Calculated properties

[HSE06] GaN3 (space group P-43m, #215): unit cell volume = 1351 Å³, number of atoms in the cell = 16, volume per atom = 84.44 Å³
[MACE-MPA-0 (machine-learned potential)] SiGeO4 (space group P1, #1): unit cell volume = 252.1 Å³, number of formula units Z = 3, volume per atom = 14.00 Å³
[r2SCAN] LiPt6Mg (space group P4/mmm): unit cell volume = 117.8 Å³, number of atoms in the cell = 8
[PET-OMat-S (machine-learned potential)] Pd5TlAs (space group P4/mmm, #123): unit cell volume (Z = 1) = 118.8 Å³
[optB88-vdW] K4Sb2O5 (space group Amm2, #38): unit cell volume = 463.4 Å³, number of formula units Z = 2
[r2SCAN] Zr2Ta3Re (space group P63/mmc): unit cell volume = 234.2 Å³, number of formula units Z = 2
[BLYP] Ni3Au2Ag3Sn4 (space group P2/m): unit cell volume = 239.7 Å³, number of atoms in the cell = 12
[TM] Ti2IrSi5 (space group C222): unit cell volume = 214.9 Å³, number of atoms in the cell = 16, volume per atom = 13.43 Å³
[r2SCAN+SOC] AgLaSn (space group P63/mmc, #194): unit cell volume = 163.2 Å³, number of atoms in the cell = 6
[HSE06+D3] Sb2Bi2Se3Te3 (space group Cm, #8): unit cell volume = 611.4 Å³, number of atoms in the cell = 20, volume per atom = 30.57 Å³
[r2SCAN] GdFeO3-type YVO3: unit cell volume = 224.4 Å³, number of formula units Z = 4, volume per atom = 11.22 Å³
[PBE] MnMoGe2 (space group P21, #4): unit cell volume = 119.1 Å³, number of formula units Z = 2, volume per atom = 14.89 Å³
[MACE-MPA-0 (machine-learned potential)] SiGe (space group P-6m2, #187): unit cell volume = 87.35 Å³, number of formula units Z = 2
[r2SCAN+rVV10] Mg2CdHgTe4 (space group P3m1, #156): unit cell volume = 272.5 Å³, number of atoms in the cell = 8, volume per atom = 34.06 Å³
[HSE06] Hf3WPd4Si4 (space group Pm, #6): unit cell volume = 186.2 Å³, number of formula units Z = 1
[MACE-MPA-0 (machine-learned potential)] ZnCuRh4O8 (space group F-43m, #216): unit cell volume (Z = 4) = 643.7 Å³, volume per atom = 11.49 Å³